N12 run on Ti3Pd5 in P4/mmm finished: unit cell volume = 121.5 Å³, number of formula units Z = 1
LDA run on SnSrHf2O6 in Amm2 finished: unit cell volume (20 atoms) = 271.6 Å³
SCAN run on C15 NbCr2 finished: unit cell volume = 327.8 Å³, number of formula units Z = 8
r2SCAN run on BaMo2O6 in P-1 finished: conventional cell volume (72 atoms) = 1071 Å³
r²SCAN+U run on Cu2MnTi3(PO4)6 in #1 finished: cell volume = 439.9 Å³, number of formula units Z = 1
PBE run on stishovite (silicon(IV) oxide) in #136 finished: cell volume V (6 atoms) = 48.27 Å³
PBEsol+D3(BJ) run on ordered ZnTe0.25Se0.75 in #215 finished: cell volume V = 183.1 Å³, number of atoms in the cell = 8
rev-vdW-DF2 run on ordered Ti0.5Hf0.5S2 in #12 finished: unit cell volume (12 atoms) = 244.8 Å³